First-principles data

- Rb2ZrClBr5 in I4mm: SCAN+rVV10 unit-cell volume 581.2 Å³, number of atoms in the cell 18
- Mg2Si2P2SbAs in P1: rMS-RPBEl unit-cell volume 192.2 Å³, number of formula units Z 1
- ScPd2Ge in Cmcm: DFT-r2SCAN unit-cell volume 265.1 Å³, number of formula units Z 4, volume per atom 16.57 Å³
- Ce2CuS4 in I4/mmm: DFT-PBEsol unit-cell volume 281.0 Å³, number of formula units Z 2
- Hg3PSb in Pmm2: DFT-PBEsol unit-cell volume 134.3 Å³, number of formula units Z 1
- Mg2Zn8Se8TeS in C2: DFT-PBEsol (remark: doubtful: it relaxed to a cell whose proportions differ from the given one's by over 8%) unit-cell volume (40 atoms) 929.8 Å³
- BaCaSi4 in I-4m2: DFT (LDA) unit-cell volume 262.0 Å³, number of formula units Z 2, volume per atom 21.83 Å³
- Sr3Ga2As4 in C2/m: DFT-r2SCAN unit-cell volume (Z = 2) 493.7 Å³
- ThTeF2 in Pmmn: DFT-HSE06 unit-cell volume 154.8 Å³, number of atoms in the cell 8, volume per atom 19.35 Å³
- beta-TeI in C2/m: r2SCAN+rVV10 unit-cell volume (16 atoms) 627.4 Å³
- Pd2PtCu5 in I4/mmm: DFT-r2SCAN unit-cell volume (Z = 2) 206.2 Å³
- TaNb7Ru in Imm2: DFT-PBEsol unit-cell volume 304.9 Å³, number of atoms in the cell 18